[PET-OMAD-S (machine-learned potential)] CdCu7 in Fm-3m (remark: without LO-TO splitting): highest Γ-point phonon frequency = 262 cm^-1
[TASK] ZnGa2GeN4 in I-42m: calculated energy difference ΔE_g between the smallest direct and fundamental band gaps in TASK = 0.00 eV
[r²SCAN+SOC] ordered Hf0.875Zr0.125O2 in P-1, holes: Seebeck coefficient S at T = 900 K and doping concentration 1e+18 cm⁻³ = 775 μV/K, Seebeck coefficient S at T = 900 K and doping concentration 1e+19 cm⁻³ = 577 μV/K, Seebeck coefficient S at T = 900 K and doping concentration 1e+20 cm⁻³ = 378 μV/K, Seebeck coefficient S at T = 900 K and doping concentration 1e+21 cm⁻³ = 181 μV/K
[r2SCAN] MgCa2AsP in Cmc2_1: dω/dP of the highest-frequency phonon = 9.2 cm-1/GPa, Gruneisen parameter of the highest phonon mode = 1.31, minimum Grüneisen coefficient of vibrational modes with wavenumbers of at least 50 cm-1 = 0.3, modulus of volume elasticity = 50 GPa